First-principles data

PET-OMat-S (machine-learned potential) predicts that C1 Si1 Sn1 [P-3m1] has an isotropic shear modulus μ (Hill approximation) of 56.17 GPa, a Young's modulus E in the Hill approximation of 139.6 GPa, an elastic constant C11 of 180.2 GPa, an elastic constant C12 of 43.67 GPa, an elastic constant C13 of 36.47 GPa and an elastic constant C33 of 221.9 GPa.

r2SCAN+rVV10 predicts that Fe2 S3 V1 [P2_1/m] has a bulk modulus K of 36 GPa.